DFT results

Q: What does r2SCAN meta-GGA give for Zr₂Pd₂InSb [I-42d, no. 122]?
A: The pressure derivative of the band gap is 6.0 meV/GPa, the calculated volume deformation potential of the band gap aV is -0.76 eV, the calculated volume deformation potential of the minimum direct band gap is -0.76 eV and the bulk modulus is 125 GPa.

Task: estimate the r2SCAN meta-GGA result for Ra₃SrCa₂Se₃Te₃ [Cm, no. 8].
Answer: calculated bandgap 2.1 eV